Simulation summary

DFT-r2SCAN run on Al3AuTi2 [R-3m, rhombohedral] finished: energy above hull = 18 meV/atom, cohesive energy = 4.42 eV/atom, states at Fermi level = 0.67 per eV per atom, unenhanced Sommerfeld coefficient = 9.48 mJ/(mol K²), density = 6.42 g/cm³, formation energy with spin-orbit coupling = -0.513 eV/atom
DFT-r2SCAN run on NbTi2N [R-3m, rhombohedral] finished: energy above hull = 67 meV/atom, cohesive energy = 6.17 eV/atom, states at Fermi level = 0.74 per eV per atom, unenhanced Sommerfeld coefficient = 6.96 mJ/(mol K²), density = 6.07 g/cm³
DFT-r2SCAN run on MnPu2H6 [Fm-3m, cubic] finished: energy above hull = 69 meV/atom, cohesive energy = 3.09 eV/atom, states at Fermi level = 0.64 per eV per atom, unenhanced Sommerfeld coefficient = 13.59 mJ/(mol K²), density = 10.13 g/cm³, formation energy with spin-orbit coupling = -0.435 eV/atom
DFT-r2SCAN run on RuCrNb6 [I4/mmm, tetragonal] finished: energy above hull = 72 meV/atom, cohesive energy = 6.11 eV/atom, states at Fermi level = 0.62 per eV per atom, unenhanced Sommerfeld coefficient = 11.76 mJ/(mol K²), density = 8.89 g/cm³
DFT-r2SCAN run on TaHfSr2O6 [Fm-3m, cubic] finished: energy above hull = 75 meV/atom, cohesive energy = 6.84 eV/atom, states at Fermi level = 0.20 per eV per atom, unenhanced Sommerfeld coefficient = 4.8 mJ/(mol K²), density = 7.75 g/cm³, formation energy with spin-orbit coupling = -3.347 eV/atom
DFT-r2SCAN run on AgSr6Ba3 [P21/m, monoclinic] finished: energy above hull = 69 meV/atom, cohesive energy = 1.97 eV/atom, states at Fermi level = 0.79 per eV per atom, unenhanced Sommerfeld coefficient = 18.7 mJ/(mol K²), density = 3.20 g/cm³
r2SCAN+rVV10 run on PtY4TeSe2 [P2/m, monoclinic] finished: energy above hull = 68 meV/atom, cohesive energy = 5.65 eV/atom, states at Fermi level = 0.55 per eV per atom, unenhanced Sommerfeld coefficient = 10.48 mJ/(mol K²), density = 6.82 g/cm³, formation energy with spin-orbit coupling = -1.716 eV/atom
DFT-r2SCAN run on Ga2Cu2La [I4/mmm, tetragonal] finished: energy above hull = 49 meV/atom, cohesive energy = 3.92 eV/atom, states at Fermi level = 0.55 per eV per atom, unenhanced Sommerfeld coefficient = 6.50 mJ/(mol K²), density = 7.33 g/cm³
DFT-r2SCAN run on AlPdScLi [F-43m, cubic] finished: energy above hull = 0.0 meV/atom, cohesive energy = 4.00 eV/atom, states at Fermi level = 0.74 per eV per atom, unenhanced Sommerfeld coefficient = 6.96 mJ/(mol K²), density = 4.81 g/cm³
DFT-r2SCAN run on BiGaHf4 [I422, tetragonal] finished: energy above hull = 68 meV/atom, cohesive energy = 5.39 eV/atom, states at Fermi level = 0.33 per eV per atom, unenhanced Sommerfeld coefficient = 4.62 mJ/(mol K²), density = 12.89 g/cm³, formation energy with spin-orbit coupling = -0.285 eV/atom
r2SCAN+rVV10 run on AuNiBa3 [C2/m, monoclinic] finished: energy above hull = 45 meV/atom, cohesive energy = 3.35 eV/atom, states at Fermi level = 0.79 per eV per atom, unenhanced Sommerfeld coefficient = 9.35 mJ/(mol K²), density = 5.64 g/cm³, formation energy with spin-orbit coupling = -0.271 eV/atom
DFT-r2SCAN run on GaPtIrSc [Pmmm, orthorhombic] finished: energy above hull = 61 meV/atom, cohesive energy = 5.85 eV/atom, states at Fermi level = 0.40 per eV per atom, unenhanced Sommerfeld coefficient = 3.76 mJ/(mol K²), density = 13.45 g/cm³, formation energy with spin-orbit coupling = -0.907 eV/atom
DFT-r2SCAN run on TcO2F [Imma, orthorhombic] finished: energy above hull = 0.0 meV/atom, cohesive energy = 5.03 eV/atom, states at Fermi level = 0.44 per eV per atom, unenhanced Sommerfeld coefficient = 4.12 mJ/(mol K²), density = 4.49 g/cm³
DFT-r2SCAN run on Ru2AgKO8 [C2/m, monoclinic] finished: energy above hull = 32 meV/atom, cohesive energy = 4.17 eV/atom, states at Fermi level = 0.19 per eV per atom, unenhanced Sommerfeld coefficient = 5.4 mJ/(mol K²), density = 4.26 g/cm³
DFT-r2SCAN run on Ag2Pd3S [P4132, cubic] finished: energy above hull = 0.0 meV/atom, cohesive energy = 3.73 eV/atom, states at Fermi level = 0.39 per eV per atom, unenhanced Sommerfeld coefficient = 5.58 mJ/(mol K²), density = 9.75 g/cm³; vs measured: density = 9.9 g/cm³ (coldwellite, calculated from X-ray cell)
DFT-r2SCAN run on HfVGe [I4/mmm] finished: energy above hull = 0.0 meV/atom, cohesive energy = 5.66 eV/atom, states at Fermi level = 0.33 per eV per atom, unenhanced Sommerfeld coefficient = 2.31 mJ/(mol K²), density = 10.06 g/cm³, formation energy with spin-orbit coupling = -0.692 eV/atom
DFT-r2SCAN run on Zr6CN5 [C2/m, monoclinic] finished: energy above hull = 1 meV/atom, cohesive energy = 7.29 eV/atom, states at Fermi level = 0.27 per eV per atom, unenhanced Sommerfeld coefficient = 7.7 mJ/(mol K²), density = 7.12 g/cm³
DFT-r2SCAN run on LaPdCuAl5 [Imm2] finished: energy above hull = 0.0 meV/atom, cohesive energy = 4.32 eV/atom, states at Fermi level = 0.31 per eV per atom, unenhanced Sommerfeld coefficient = 5.76 mJ/(mol K²), density = 5.10 g/cm³
DFT-r2SCAN run on Bi2Ni2Sr [P21/m, monoclinic] finished: energy above hull = 113 meV/atom, cohesive energy = 3.44 eV/atom, states at Fermi level = 0.56 per eV per atom, unenhanced Sommerfeld coefficient = 6.65 mJ/(mol K²), density = 9.15 g/cm³, formation energy with spin-orbit coupling = -0.269 eV/atom
DFT-r2SCAN run on SrCa3Rh [P-1] finished: energy above hull = 37 meV/atom, cohesive energy = 2.90 eV/atom, states at Fermi level = 0.62 per eV per atom, unenhanced Sommerfeld coefficient = 7.25 mJ/(mol K²), density = 2.87 g/cm³
DFT-r2SCAN run on Al3Mn4Hf2C3 [C2/c, monoclinic] finished: energy above hull = 104 meV/atom, cohesive energy = 5.37 eV/atom, states at Fermi level = 0.39 per eV per atom, unenhanced Sommerfeld coefficient = 11.2 mJ/(mol K²), density = 7.70 g/cm³, formation energy with spin-orbit coupling = -0.433 eV/atom
DFT-r2SCAN run on EuGa2O(BO3)2 [C2] finished: energy above hull = 61 meV/atom, cohesive energy = 5.85 eV/atom, states at Fermi level = 0.10 per eV per atom, unenhanced Sommerfeld coefficient = 3.0 mJ/(mol K²), density = 4.15 g/cm³
DFT-r2SCAN run on Pr3Sn5 [Cmcm] (remark: 4f levels left out) finished: energy above hull = 24 meV/atom, states at Fermi level = 0.64 per eV per atom, unenhanced Sommerfeld coefficient = 12.00 mJ/(mol K²), density = 7.42 g/cm³, formation energy with spin-orbit coupling = -0.728 eV/atom
DFT-r2SCAN run on Al2ZnMgSr [Imm2, orthorhombic] finished: energy above hull = 15 meV/atom, cohesive energy = 2.68 eV/atom, states at Fermi level = 0.35 per eV per atom, unenhanced Sommerfeld coefficient = 4.15 mJ/(mol K²), density = 3.38 g/cm³